## rhombohedral SrPbLa2CoTe2O12 [R3], on the lattice of BaSrLa2CoTe2O12
r2SCAN+rVV10 results
magnetic moment: 0.2 μ_B/atom